Compound; Symmetry; Theory; Result
Co2Fe3W(PO4)6; R3; r2SCAN+U; magnetisation 0.11 T
Fe14CoGa; No. 65; DFT (r2SCAN); "magnetisation 2.38 T; spin polarisation at Fermi level -35 %"
Ba6Ag2Zn; Immm; DFT (r2SCAN); "magnetisation 0.004 T; spin polarisation at Fermi level -27 %"
C12H16N4NiO4S; No. 15; r2SCAN+rVV10; magnetisation 0.066 T
γ-MnO2; C2/m; r2SCAN+U; magnetisation 0.40 T
CoUSe3; No. 62; DFT (r2SCAN); "magnetisation 0.33 T; spin polarisation at Fermi level 100 %"
antiperovskite FeCo3N; -; DFT (r2SCAN); "magnetisation 1.81 T; spin polarisation at Fermi level -80 %"
Bi2ScIrO8; No. 65; DFT (r2SCAN); "magnetisation 0.10 T; spin polarisation at Fermi level -4 %"